At the DFT-r2SCAN level, HoVB4 [Pbam] shows an unscreened intraband plasma energy of 1.90 eV, an unscreened plasma energy (minimum over polarisation directions) of 1.47 eV, a position of the lowest plasmon resonance of 20.44 eV, a solar absorptivity of the opaque material of 50 %, a T_lum (film thickness 10 nm) of 26 % and a width of the photon-energy range with hyperbolic dispersion of 0.00 eV.
At the DFT-r2SCAN level, Ca2Pd17 [R-3m] shows an unscreened intraband plasma energy of 2.85 eV, an unscreened plasma energy (minimum over polarisation directions) of 2.75 eV, a position of the lowest plasmon resonance of 7.68 eV, a −ε1/ε2 at 633 nm of 0.54, a solar absorptivity of the opaque material of 33 % and a T_lum (film thickness 10 nm) of 26 %.
At the DFT-r2SCAN level, V4Fe [C2/m] shows an unscreened intraband plasma energy of 4.92 eV, an unscreened plasma energy (minimum over polarisation directions) of 4.72 eV, a position of the lowest plasmon resonance of 10.46 eV, a −ε1/ε2 at 633 nm of 0.11, a solar absorptivity of the opaque material of 35 % and a T_lum (film thickness 10 nm) of 17 %.
According to DFT-r2SCAN, Y3Pd8Ag [R3m] has an unscreened intraband plasma energy of 3.30 eV, an unscreened plasma energy (minimum over polarisation directions) of 3.07 eV, a position of the lowest plasmon resonance of 9.15 eV, a solar absorptivity of the opaque material of 40 %, a T_lum (film thickness 10 nm) of 21 % and a width of the photon-energy range with hyperbolic dispersion of 0.00 eV.
According to DFT-r2SCAN, MnFe2Pt [I4/mmm] has an unscreened intraband plasma energy of 4.42 eV, an unscreened plasma energy (minimum over polarisation directions) of 4.06 eV, a position of the lowest plasmon resonance of 11.18 eV, a solar absorptivity of the opaque material of 42 %, a T_lum (film thickness 10 nm) of 17 % and a width of the photon-energy range with hyperbolic dispersion of 0.00 eV.
At the DFT-r2SCAN level, Hf2C [R-3m] shows an unscreened intraband plasma energy of 4.19 eV, an unscreened plasma energy (minimum over polarisation directions) of 3.64 eV, a position of the lowest plasmon resonance of 18.40 eV, a −ε1/ε2 at 633 nm of 0.11, a solar absorptivity of the opaque material of 48 % and a T_lum (film thickness 10 nm) of 36 %.
According to DFT-r2SCAN, Zr3Zn3N [Fd-3m] has an unscreened intraband plasma energy of 1.93 eV, a position of the lowest plasmon resonance of 15.26 eV, a −ε1/ε2 at 633 nm of 0.01, a solar absorptivity of the opaque material of 46 %, a T_lum (film thickness 10 nm) of 30 % and a mean imaginary dielectric constant ε₂ due to interband transitions at wavelengths of 800 to 2500 nm of 40.
At the DFT-r2SCAN level, BaSc4S6 [Cmcm] shows an unscreened intraband plasma energy of 2.52 eV, an unscreened plasma energy (minimum over polarisation directions) of 1.14 eV, a position of the lowest plasmon resonance of 1.45 eV, a width of the transparency window above the plasmon of 0.00 eV, a solar absorptivity of the opaque material of 69 % and a T_lum (film thickness 10 nm) of 84 %.
According to DFT-r2SCAN, B11 TiAu has an unscreened intraband plasma energy of 4.07 eV, an unscreened plasma energy (minimum over polarisation directions) of 3.01 eV, a position of the lowest plasmon resonance of 12.47 eV, a solar absorptivity of the opaque material of 44 %, a T_lum (film thickness 10 nm) of 20 % and a width of the photon-energy range with hyperbolic dispersion of 0.01 eV.
At the DFT-r2SCAN level, ZrVIr [Imma] shows an unscreened intraband plasma energy of 4.00 eV, an unscreened plasma energy (minimum over polarisation directions) of 3.55 eV, a position of the lowest plasmon resonance of 12.93 eV, a solar absorptivity of the opaque material of 40 %, a T_lum (film thickness 10 nm) of 16 % and a width of the photon-energy range with hyperbolic dispersion of 0.00 eV.
At the DFT-r2SCAN level, PtCu8Au2 [Immm] shows an unscreened intraband plasma energy of 6.37 eV, an unscreened plasma energy (minimum over polarisation directions) of 6.09 eV, a −ε1/ε2 at 633 nm of 0.74, a solar absorptivity of the opaque material of 28 %, a T_lum (film thickness 10 nm) of 31 % and a width of the photon-energy range with hyperbolic dispersion of 0.00 eV.
According to DFT-r2SCAN, V2WRh9 [P4/mmm] has an unscreened intraband plasma energy of 5.40 eV, an unscreened plasma energy (minimum over polarisation directions) of 5.20 eV, a position of the lowest plasmon resonance of 9.54 eV, a −ε1/ε2 at 633 nm of 0.01, a solar absorptivity of the opaque material of 29 % and a T_lum (film thickness 10 nm) of 5 %.
At the DFT-r2SCAN level, ordered LaGa0.5Al0.5 [P4/mmm] shows an unscreened intraband plasma energy of 3.38 eV, an unscreened plasma energy (minimum over polarisation directions) of 3.22 eV, a position of the lowest plasmon resonance of 12.26 eV, a −ε1/ε2 at 633 nm of 0.18, a solar absorptivity of the opaque material of 37 % and a T_lum (film thickness 10 nm) of 17 %.
According to DFT-r2SCAN, WMo8 [I4/mmm] has an unscreened intraband plasma energy of 8.13 eV, an unscreened plasma energy (minimum over polarisation directions) of 8.07 eV, a position of the lowest plasmon resonance of 11.13 eV, a solar absorptivity of the opaque material of 34 %, a T_lum (film thickness 10 nm) of 14 % and a width of the photon-energy range with hyperbolic dispersion of 0.00 eV.
At the DFT-r2SCAN level, HfNb3Al2C2 [P3m1] shows an unscreened intraband plasma energy of 3.68 eV, an unscreened plasma energy (minimum over polarisation directions) of 2.16 eV, a position of the lowest plasmon resonance of 19.11 eV, a solar absorptivity of the opaque material of 48 %, a T_lum (film thickness 10 nm) of 28 % and a width of the photon-energy range with hyperbolic dispersion of 0.00 eV.
At the DFT-r2SCAN level, NiZnSn [P4/nmm] shows an unscreened intraband plasma energy of 6.29 eV, an unscreened plasma energy (minimum over polarisation directions) of 6.21 eV, a position of the lowest plasmon resonance of 14.16 eV, a solar absorptivity of the opaque material of 39 %, a T_lum (film thickness 10 nm) of 31 % and a width of the photon-energy range with hyperbolic dispersion of 0.00 eV.